First-principles data

formula  symmetry  case  method  remark  result  lab value
orthorhombic BFS  Amm2, #38  -  r²SCAN+D3(BJ)  -  lowest optical phonon at the zone centre (negative if imaginary) 94.77 cm⁻¹  -
hexagonal Au₅Mn  P6̄2m, #189  sheared by +4.5% between the [0001] and [11̄00] axes  DFT (PBEsol)  -  lowest optical phonon at the zone centre (negative if imaginary) 50.05 cm⁻¹  -
monoclinic Li₃MgRu₄Zn₄  Cm, #8  -  PET-OMat-S (machine-learned potential)  -  lowest optical phonon at the zone centre (negative if imaginary) 45.26 cm⁻¹  -
β-Lu₂O₇Si₂  -  under biaxial strain of +3% in the (100) plane  DFT (PBEsol)  -  lowest optical phonon at the zone centre (negative if imaginary) 90.65 cm⁻¹; mean electronic relative permittivity 3.309; long-wavelength refractive index (mean over directions) 1.819  Lu2O7Si2 (C2/m): refractive index = 1.74 (Ce-doped)
Nb2C  P-3m1  -2.4% uniaxial strain along [0001]  DFT (PBEsol)  -  lowest optical phonon at the zone centre (negative if imaginary) 158.1 cm⁻¹  -
Zn2STe  P3m1  -  DFT (PBEsol)  -  lowest optical phonon at the zone centre (negative if imaginary) 28.68 cm⁻¹  -
orthorhombic Ge₂La₂TaZr  Immm, #71  -  PET-OMat-S (machine-learned potential)  -  lowest optical phonon at the zone centre (negative if imaginary) 71.48 cm⁻¹  -
tetragonal Cu₂MgSnTe₄  P4̄2m, #111  -  DFT (PBEsol)  metallic, and in good metals electrons carry most of the heat; the lattice part leaves out scattering by electrons, so may be too high  lowest optical phonon at the zone centre (negative if imaginary) 44.29 cm⁻¹; mean lattice thermal conductivity at 300 K 6.460 W/(m K); lattice thermal conductivity across the c axis at 300 K 6.900 W/(m K); lattice thermal conductivity along the c axis at 300 K 5.580 W/(m K); mean lattice thermal conductivity at 300 K with a single isotope of each element 6.574 W/(m K)  -
MgAl2Se4  I-42m  +3% biaxial strain in the (001) plane, other dimensions held  r²SCAN+D3(BJ)  -  lowest optical phonon at the zone centre (negative if imaginary) 96.26 cm⁻¹; mean electronic relative permittivity 4.909; long-wavelength refractive index (mean over directions) 2.216; birefringence (extraordinary less ordinary index) -0.089  -
cubic NiTi₂W  Fm3̄m, #225  uniaxial strain ε = +0.5% along [001]  hybrid DFT (HSE06)  -  lowest optical phonon at the zone centre (negative if imaginary) 195.4 cm⁻¹  -
La2WO6  Pmn21  -2.25% biaxial strain in the (001) plane, other dimensions held  DFT (r2SCAN)  -  lowest optical phonon at the zone centre (negative if imaginary) 32.05 cm⁻¹; mean electronic relative permittivity 4.387; long-wavelength refractive index (mean over directions) 2.095  -
RbZnAlBr6  P312  -  hybrid DFT (HSE06)  -  lowest optical phonon at the zone centre (negative if imaginary) 45.56 cm⁻¹  -